Within DFT (r2SCAN), Hf4AgIn in Cmmm is found to have a bare intraband plasma frequency ħω_p of 3.48 eV, a lowest principal unscreened plasma frequency of 3.00 eV, a position of the lowest plasmon resonance of 13.62 eV, an α_s (opaque sample) of 43 %, a luminous transmittance T_lum for a 10 nm thin film of 25 % and a hyperbolic bandwidth of 0.00 eV. LaAu3Zn2 in Cmcm was studied in DFT (r2SCAN), where its bare intraband plasma frequency ħω_p equals 3.76 eV, its lowest principal unscreened plasma frequency equals 3.46 eV, its position of the lowest plasmon resonance equals 9.90 eV, its −ε′/ε″ (633 nm) equals 0.34, its α_s (opaque sample) equals 36 % and its luminous transmittance T_lum for a 10 nm thin film equals 28 %. Within DFT (r2SCAN), Sc2CuGa in Fm-3m is found to have a bare intraband plasma frequency ħω_p of 3.45 eV, a position of the lowest plasmon resonance of 13.69 eV, an α_s (opaque sample) of 50 %, a luminous transmittance T_lum for a 10 nm thin film of 30 % and an avg. Im ε_inter for λ from 800 to 2500 nm of 25. SrRhPdSn2 in P4/nmm was studied in DFT (r2SCAN), where its bare intraband plasma frequency ħω_p equals 4.32 eV, its lowest principal unscreened plasma frequency equals 3.37 eV, its position of the lowest plasmon resonance equals 12.29 eV, its −ε′/ε″ (633 nm) equals 0.64, its α_s (opaque sample) equals 38 % and its luminous transmittance T_lum for a 10 nm thin film equals 37 %.